Simulation summary

N12 gives K2MnCl4Br2 in I4/mmm (remark: doubtful) a directional harmonic mean hole mass ⟨1/mh*⟩⁻¹ of 1.435 mₑ.